Simulation summary

compound & space group & method & result \\
\hline
Cr$_{6}$CN$_{3}$ & P1, #1 & DFT-r2SCAN & ρλ along the worst axis 129 ×10⁻¹⁶ Ω m² \\
HfCuAl & Imma, #74 & DFT-r2SCAN & ρλ along the worst axis 15.8 ×10⁻¹⁶ Ω m²; charge-current spin polarization P$_{j}$ -4 % \\
Zr$_{6}$Ru$_{5}$Pd & Immm, #71 & DFT-r2SCAN & ρλ along the worst axis 17.5 ×10⁻¹⁶ Ω m² \\
NiCrTiS$_{4}$ & Imma, #74 & DFT-r2SCAN & ρλ along the worst axis 175 ×10⁻¹⁶ Ω m²; charge-current spin polarization P$_{j}$ 72 % \\
ScZr$_{6}$Co$_{2}$ & Immm, #71 & DFT-r2SCAN & ρλ along the worst axis 25.4 ×10⁻¹⁶ Ω m² \\
Ni$_{6}$ZnAl$_{3}$ & P2$_{1}$/m, #11 & DFT-r2SCAN & ρλ along the worst axis 24.5 ×10⁻¹⁶ Ω m² \\
MgPd$_{2}$Au$_{3}$ & P$\bar{1}$, #2 & DFT-r2SCAN & ρλ along the worst axis 14.3 ×10⁻¹⁶ Ω m² \\
CaAg$_{2}$In$_{4}$ & Pnma, #62 & DFT-r2SCAN & ρλ along the worst axis 38.2 ×10⁻¹⁶ Ω m² \\